DFT results

formula; symmetry; method; result; experiment
hexagonal CdMoN2; P63/mmc; Boltzmann equation in r2SCAN; "share of the lattice thermal conductivity that is tunnelling between modes at 300 K by the Boltzmann equation in r2SCAN 0.99 %; mean width of the phonons, as a share of their frequency, at 300 K by the Boltzmann equation in r2SCAN 1.23 %"; -
rhombohedral ZnGa4As4S; R3m; Boltzmann equation in r2SCAN+rVV10; "share of the lattice thermal conductivity that is tunnelling between modes at 300 K by the Boltzmann equation in r2SCAN 0.84 %; ratio of the best direction's lattice thermal conductivity to the worst's at 300 K by the Boltzmann equation in r2SCAN 1.26; lattice thermal conductivity in its worst direction at 300 K by the Boltzmann equation in r2SCAN 19.58 W/(m K); mean width of the phonons, as a share of their frequency, at 300 K by the Boltzmann equation in r2SCAN 1.05 %; mean lattice thermal conductivity at 300 K by the Boltzmann equation in r2SCAN 22.97 W/(m K); mean lattice thermal conductivity in r2SCAN with dispersion forces at 300 K in grains of 20 nm 4.22 W/(m K)"; -
monoclinic CaAl2O4; P21/m; Boltzmann equation in r2SCAN; "share of the lattice thermal conductivity that is tunnelling between modes at 300 K by the Boltzmann equation in r2SCAN 3.25 %; ratio of the best direction's lattice thermal conductivity to the worst's at 300 K by the Boltzmann equation in r2SCAN 1.78; lattice thermal conductivity in its worst direction at 300 K by the Boltzmann equation in r2SCAN 12.15 W/(m K); mean width of the phonons, as a share of their frequency, at 300 K by the Boltzmann equation in r2SCAN 1.06 %; mean lattice thermal conductivity in r2SCAN at 300 K 16.68 W/(m K)"; -
wurtzite CdSe; P63mc; Boltzmann equation in r2SCAN+rVV10; "share of the lattice thermal conductivity that is tunnelling between modes at 300 K by the Boltzmann equation in r2SCAN 1.19 %; ratio of the lattice thermal conductivity in r2SCAN with dispersion forces at 300 K in the best direction to that in the worst 1.1; lattice thermal conductivity in r2SCAN with dispersion forces at 300 K in the worst direction 5.07 W/(m K); mean width of the phonons, as a share of their frequency, in r2SCAN with dispersion forces at 300 K 2.7 %; mean lattice thermal conductivity at 300 K by the Boltzmann equation in r2SCAN 5.24 W/(m K)"; thermal conductivity = 0.09 W/(cm K) (wurtzite, 300 K)